Computed values

InGaN₂ [P3m1, trigonal] by PBE => unit-cell volume 55.36 Å³, number of formula units Z 1, volume per atom 13.84 Å³
BaSr2Sn3O9 [P-3m1] by PBEsol => unit-cell volume (Z = 1) 213.0 Å³